With PBEsol, we obtain for orthorhombic S₂Se₃Sn₄Sr (Immm) (remark: doubtful: the cell and its end members may not have kept one structure) an energy relative to the composition-weighted average of SrSn₄Se₅ and SrSn₄S₅ in their Immm forms of -0.947 meV per atom.